DFT results

According to r2SCAN, orthorhombic TlCuPu₂S₄ (space group Cmcm, #63) has a largest spin moment within a sphere of 4.71 μB.

At the r2SCAN level, orthorhombic Ti₆VRu₅ (space group Immm, #71) shows a largest spin moment within a sphere of 1.94 μB.